Crystal, Symmetry, Method, Remark, Result
LiSr₂CuO₄, "I4/mmm, #139", r2SCAN meta-GGA, -, unit cell volume 210.2 Å³; number of formula units Z 2; volume per atom 13.14 Å³
filled beta-Mn-type Mo₃Ni₂N, -, r2SCAN meta-GGA, -, unit cell volume (Z = 4) 288.7 Å³
TiVMnRu, "P4mm, #99", RPBE, -, unit cell volume 54.18 Å³; number of formula units Z 1
WC-type tantalum nitride, -, PET-OMAD-S (machine-learned potential), -, unit cell volume 21.27 Å³; number of formula units Z 1
Hf₃ZrO₈, "Amm2, #38", PET-OMAD-S (machine-learned potential), -, unit cell volume (24 atoms) 262.1 Å³
WTaS₃Se, "P3m1, #156", PBE+D3(BJ), -, unit cell volume 112.3 Å³; number of atoms in the cell 6
CsBaI₃, "Pnma, #62", PET-OMat-S (machine-learned potential), -, unit cell volume (20 atoms) 1054 Å³
CdAl₄Sb₄S, "R3m, #160", r2SCAN+rVV10, -, "unit cell volume (hexagonal axes, Z = 3) 850.8 Å³; volume per atom 28.36 Å³"
Ca4Bi2O, I4/mmm, r2SCAN meta-GGA, -, unit cell volume (Z = 2) 370.2 Å³
NdCuSb₂, "P4/nmm, #129", r2SCAN meta-GGA, -, unit cell volume (Z = 2) 192.8 Å³; volume per atom 24.10 Å³
Na3Mn2PaTe6, C2/m, r2SCAN+rVV10, -, unit cell volume (Z = 2) 692.9 Å³
CaCu₂Zn₃, "P6/mmm, #191", r2SCAN meta-GGA, -, unit cell volume 96.43 Å³; number of formula units Z 1; volume per atom 16.07 Å³
Ta₂VGeC, "Cmcm, #63", r2SCAN meta-GGA, -, unit cell volume (Z = 4) 275.8 Å³
AlCrRh₄Ga₂, "P4/mmm, #123", HISS, -, unit cell volume 107.0 Å³; number of formula units Z 1
Ti₆NiBi₂, "P6̄2m, #189", DFT-LDA, -, unit cell volume (Z = 1) 156.5 Å³
Mg₂PBr, "P6̄m2, #187", revTPSS, -, unit cell volume 98.83 Å³; number of formula units Z 1; volume per atom 24.71 Å³
SnGe3, R3m, DFT (PBE), -, "unit cell volume (hexagonal axes, 12 atoms) 326.3 Å³; volume per atom 27.19 Å³"
In₃AlP₃As, "Amm2, #38", r2SCAN meta-GGA, -, unit cell volume 399.6 Å³; number of atoms in the cell 16
CeBiSe2Cl2, P4mm, PBE+D3(BJ), -, unit cell volume (6 atoms) 146.3 Å³; volume per atom 24.39 Å³
Ti₃Cu₄, "I4/mmm, #139", r2SCAN meta-GGA, -, unit cell volume (Z = 2) 192.6 Å³
Cs2FCl, R-3m, r2SCAN meta-GGA, -, "unit cell volume (hexagonal axes, Z = 3) 408.7 Å³"
Zr₅HfCN₅, "P3m1, #156", PET-OMat-S (machine-learned potential), -, unit cell volume (12 atoms) 146.6 Å³
ScGa2N3, P3m1, DFT-LDA, -, unit cell volume (Z = 1) 72.56 Å³
divanadium hydride, "C222, #21", r2SCAN meta-GGA, -, unit cell volume (Z = 2) 58.13 Å³
PbAl₂HfO₆, "Amm2, #38", HSE06 hybrid DFT, -, unit cell volume (20 atoms) 222.7 Å³
Ti₂InC, "P6₃/mmc, #194", r2SCAN meta-GGA, -, unit cell volume (8 atoms) 120.1 Å³; volume per atom 15.01 Å³
Hf₂ZrCN₂, "I4mm, #107", MACE-MPA-0 (machine-learned potential), -, unit cell volume (Z = 2) 144.4 Å³; volume per atom 12.04 Å³
MnHfF₆, "P1̄, #2", HISS, doubtful, unit cell volume 139.5 Å³; number of formula units Z 1
ZnSnO3, C2/m, DFT (PBE), -, unit cell volume 255.0 Å³; number of atoms in the cell 20
rock-salt LaP, Fm-3m, DFT (PBEsol), -, unit cell volume (8 atoms) 213.4 Å³
Ba3InRuIrO9, P63mc, r2SCAN meta-GGA, -, unit cell volume (30 atoms) 422.4 Å³
RuAsP, "Pmn2₁, #31", vdW-DF3-opt2, -, unit cell volume 94.44 Å³; number of atoms in the cell 6